DFT results

r2SCAN gives In$_7$N$_2$P$_5$ [R3m, rhombohedral] a cell volume V (hexagonal axes, Z = 3) of 951.9 Å³.
r2SCAN predicts that gallium phosphate [I-4, tetragonal] has a cell volume V (Z = 2) of 178.4 Å³.
SevenNet-l3i5 (machine-learned potential) gives Na$_2$HCl [R-3m, rhombohedral] a cell volume V (hexagonal axes, Z = 3) of 233.3 Å³.
r2SCAN+SOC gives LaTiPd2 [P4/mmm] a cell volume V (4 atoms) of 78.17 Å³.